Simulation summary

[PBEsol+DMFT] Ti₆CO₂ in #58: Sommerfeld coefficient γ = 21.267 mJ/(mol K²)